{"compound": "La3VO6(110) slab", "space_group": "Cmc21", "method": "band alignment (HSE06, as a correction to r2SCAN)", "remark": "about 0.8 eV less on a face of like energy", "HSE06 CBO vs. InP [eV]": 3.71}